Compound	Symmetry	Method	Remark	Result
monoclinic In6AlGa3P4As6	Pm, monoclinic	PBEsol	-	cell volume V 497.7 Å³; number of formula units Z 1
RbSbO3	Pnn2	r2SCAN+rVV10	-	conventional cell volume (60 atoms) 910.8 Å³; volume per atom 15.18 Å³
monoclinic La2Bi2O4TeSe	Pm, monoclinic	SevenNet-0 (machine-learned potential)	-	conventional cell volume 222.3 Å³; number of formula units Z 1
RbBiO2	C2/c	PBE	-	cell volume V (16 atoms) 366.6 Å³
B2 RuAl	Pm-3m	PBEsol	-	volume of the unit cell 26.35 Å³; number of atoms in the cell 2
tetragonal SnS2	P42/nmc, tetragonal	r2SCAN+rVV10	-	conventional cell volume (6 atoms) 154.8 Å³; volume per atom 25.80 Å³
hexagonal SrRhHgH	P-6m2, hexagonal	r2SCAN	-	unit cell volume 73.84 Å³; number of formula units Z 1
CuPt-ordered In2AsSb	R3m, rhombohedral	PBE	-	unit-cell volume (hexagonal axes) 392.5 Å³; number of atoms in the cell 12
cubic Cd7Sn	Fm-3m, cubic	MACE-MPA-0 (machine-learned potential)	-	cell volume 756.9 Å³; number of formula units Z 4
Ca2Zn4Ga3Ge	P-4m2	r2SCAN	-	unit cell volume (Z = 1) 189.1 Å³; volume per atom 18.91 Å³
Cd2HgSeTe2	P3m1	PBEsol	-	unit cell volume (Z = 1) 194.4 Å³; volume per atom 32.40 Å³
orthorhombic IrIn2	Fddd, orthorhombic	PBE	-	unit cell volume (Z = 16) 984.5 Å³; volume per atom 20.51 Å³
monoclinic AlTa2W5	Pm, monoclinic	r2SCAN	-	unit cell volume 130.1 Å³; number of formula units Z 1
In6P3AsSb2	P3m1	PET-OMAD-S (machine-learned potential)	-	cell volume 345.0 Å³; number of atoms in the cell 12
tetragonal MnFeCoPt	I-4m2, tetragonal	SevenNet-l3i5 (machine-learned potential)	not the ground state; doubtful: it relaxed to a cell whose proportions differ from the given one's by over 8%	cell volume V 100.0 Å³; number of atoms in the cell 8; volume per atom 12.51 Å³
orthorhombic LaIrGe2	Cmcm, orthorhombic	r2SCAN	-	unit-cell volume (Z = 4) 333.8 Å³; volume per atom 20.86 Å³
Ga2GeO5	Pnma	r2SCAN	-	unit cell volume 380.8 Å³; number of atoms in the cell 32
InAl2PAs2	C2/m	MACE-MPA-0 (machine-learned potential)	-	cell volume V (Z = 2) 231.1 Å³
orthorhombic MnCoGe2	Cmcm, orthorhombic	r2SCAN	-	unit cell volume (16 atoms) 229.1 Å³; volume per atom 14.32 Å³
Pd3AuZn4	P4/mmm	r2SCAN	-	cell volume (Z = 1) 115.0 Å³
rhombohedral CoFeF6	R-3, rhombohedral	HSE06	-	cell volume V (hexagonal axes) 321.1 Å³; number of atoms in the cell 24; volume per atom 13.38 Å³
tetragonal Sr5Ti2O9	I4/mmm, tetragonal	r2SCAN+U	-	volume of the conventional unit cell 455.4 Å³; number of formula units Z 2
tetragonal CaIn2Sb	P4/mmm, tetragonal	SevenNet-l3i5 (machine-learned potential)	-	cell volume (Z = 1) 111.8 Å³
Li2SbNbO6	R3	PBEsol	-	unit cell volume (hexagonal axes) 312.8 Å³; number of atoms in the cell 30
hexagonal Zr4N2SbS	P-6m2, hexagonal	r2SCAN+SOC	-	cell volume (Z = 1) 129.7 Å³; volume per atom 16.21 Å³
C15 LuRh2	Fd-3m	PBEsol	-	conventional cell volume (Z = 8) 400.8 Å³
monoclinic Ir3Pt2Ni	C2/m, monoclinic	r2SCAN	-	cell volume 168.3 Å³; number of atoms in the cell 12; volume per atom 14.03 Å³
trigonal InGa3Se3S	P3m1, trigonal	PET-OMat-S+D3(BJ) (machine-learned potential)	-	unit cell volume 200.0 Å³; number of formula units Z 1
rhombohedral Zr2TiS3Se3	R3, rhombohedral	r2SCAN+D3(BJ)	-	cell volume V (hexagonal axes, 27 atoms) 618.1 Å³; volume per atom 22.89 Å³
orthorhombic AlHTe	Fdd2, orthorhombic	r2SCAN	-	cell volume (48 atoms) 1252 Å³; volume per atom 26.08 Å³
monoclinic Hf3VN4	C2/m, monoclinic	r2SCAN	-	cell volume 173.6 Å³; number of atoms in the cell 16; volume per atom 10.85 Å³
monoclinic Ge2BiSbTe5	Cm, monoclinic	PET-OMat-S (machine-learned potential)	-	unit-cell volume 598.6 Å³; number of atoms in the cell 18